Calculated properties

MgSe (space group No. 136) was studied in r2SCAN meta-GGA, where its lattice constant a equals 7.154 Å, its lattice constant c equals 4.264 Å, its density equals 3.143 g/cm³, its mean distance to the nearest neighbour equals 2.551 Å, its shortest distance from Mg to its first shell of neighbours equals 2.551 Å and its longest distance from Mg to its first shell of neighbours equals 2.589 Å. Experimentally, MgSe (rock salt, Fm-3m) has a density of 4.21 g/cm³. Within r2SCAN meta-GGA, InGa₆Sb₇ (space group No. 8) is found to have a lattice constant a of 7.583 Å, a lattice constant b of 4.380 Å and a lattice constant c of 25.19 Å.